| compound | symmetry | functional | result |
|---|---|---|---|
| D022-TiGa₃ | - | DFT (r2SCAN) | unit cell volume 123.6 Å³; number of formula units Z 2 |
| CdHgS₂ | P3m1, #156 | DFT (PBEsol) | unit cell volume 100.7 Å³; number of formula units Z 1 |
| V₃N₅ | Cmcm, #63 | revPBE | cell volume (32 atoms) 347.7 Å³ |
| Hf2SnSiO8 | Cmm2 | DFT (r2SCAN) | conventional cell volume 266.1 Å³; number of atoms in the cell 24 |
| LiCuSc2Se4 | I-42m | optB88-vdW | unit cell volume 407.8 Å³; number of formula units Z 2; volume per atom 25.49 Å³ |
| KRb3Cl8F4 | I4/mmm | PET-MAD-S 1.6+D3(BJ) (machine-learned potential) | volume of the conventional unit cell (32 atoms) 823.9 Å³; volume per atom 25.75 Å³ |
| CdGa | Pnma | DFT (PBEsol) | volume of the unit cell (Z = 4) 163.1 Å³ |
| YPt₂In | Fm3̄m, #225 | DFT (PBEsol) | volume of the unit cell 301.8 Å³; number of atoms in the cell 16 |
| calcium diiodide | Pnnm, #58 | DFT (PBE) | conventional cell volume 256.1 Å³; number of formula units Z 2; volume per atom 42.69 Å³ |
| Ti₂AuC | R3̄m, #166 | MACE-MPA-0 (machine-learned potential) | unit cell volume (hexagonal axes, 12 atoms) 170.0 Å³ |
| Y2InCu3O6 | C2/m | DFT (r2SCAN) | unit-cell volume 355.4 Å³; number of atoms in the cell 24; volume per atom 14.81 Å³ |
| TaWV₂S₈ | P3m1, #156 | r2SCAN+D3(BJ) | volume of the unit cell (12 atoms) 217.4 Å³; volume per atom 18.11 Å³ |
| NiSn | Pmmn | DFT (PBEsol) | volume of the unit cell (4 atoms) 65.05 Å³ |
| K2Bi2O5 | Ima2 | r2SCAN+rVV10 | unit cell volume (Z = 4) 609.1 Å³ |
| Zn₃Al | R3̄m, #166 | DFT (r2SCAN) | unit cell volume (hexagonal axes) 354.7 Å³; number of atoms in the cell 24 |
| AgAu₃Hg₄Te₄I₄ | Pm, #6 | PET-OMAD-S (machine-learned potential) | unit cell volume (16 atoms) 526.0 Å³; volume per atom 32.88 Å³ |
| Ga₄GeAs₂Te | I4̄2m, #121 | r2SCAN+rVV10 | unit cell volume 388.6 Å³; number of formula units Z 2 |
| Ta2WAu | P4/nmm | DFT (r2SCAN) | unit cell volume (Z = 2) 137.2 Å³ |
| beta-iron monoboride | Pnma, #62 | DFT (PBE) | cell volume (Z = 4) 63.69 Å³ |
| PdAg₃ | P6̄m2, #187 | EAM (force field) | unit cell volume 65.96 Å³; number of atoms in the cell 4 |
| ilmenite-type lithium metatantalate | R3̄, #148 | PET-OMAD-S (machine-learned potential) | unit cell volume (hexagonal axes, Z = 6) 333.1 Å³; volume per atom 11.10 Å³ |
| D023 MnPd₃ | I4/mmm, #139 | CHGNet 0.3.0 (machine-learned potential) | conventional cell volume (Z = 4) 243.2 Å³; volume per atom 15.20 Å³ |
| Ga₂Al₃O₈ | C2/m, #12 | r2SCAN+D3(BJ) | volume of the conventional unit cell 250.5 Å³; number of atoms in the cell 26 |
| titanium(II) oxide | P6̄m2, #187 | HISS+SOC | unit cell volume (Z = 1) 18.73 Å³ |